First-principles data

Q: What does SCAN+rVV10 give for a neutral vacancy on the silicon sublattice in ZnSiO<sub>3</sub> (zinc metasilicate) (Pnma, #62) (supercell of 40 atoms) (remark: doubtful: the moment doesn't fit the electron count, so bands are partly filled on this k-mesh)?
A: The total magnetization of the cell is 3.772 Bohr magnetons and the maximum local spin moment is 0.232 Bohr magnetons.

Task: estimate the DFT-PBEsol result for a silicon dopant on a phosphorus site in monazite-type bismuth phosphate (25% Si-doped) (remark: doubtful: the moment doesn't fit the electron count, so bands are partly filled on this k-mesh).
Answer: total magnetization of the cell 0.852 Bohr magnetons and maximum local spin moment 0.144 Bohr magnetons

Q: What does revTPSS give for a chlorine dopant on a nitrogen site (site 4 of 7) in Ta<sub>2</sub>Nb<sub>3</sub>V<sub>2</sub>N<sub>7</sub> (P3m1, #156) (4.76% Cl-doped) (remark: doubtful)?
A: The total magnetization of the cell is 0.226 Bohr magnetons and the maximum local spin moment is 0.059 Bohr magnetons.

Task: estimate the DFT (LDA) result for a neutral vacancy on the indium sublattice (site 1 of 2) in In<sub>2</sub>GaAl<sub>4</sub>P<sub>7</sub> (Cm, #8) (supercell of 28 atoms) (remark: doubtful).
Answer: total magnetization of the cell 0.959 Bohr magnetons